compound & space group & functional & ρλ along the worst axis [×10⁻¹⁶ Ω m²] \\
\hline
tetragonal MgMnP & P4/nmm, no. 129 & DFT (r2SCAN) & 56.3 \\
rhombohedral Mg$_{7}$Pd & R$\bar{3}$m, no. 166 & DFT (r2SCAN) & 15.1 \\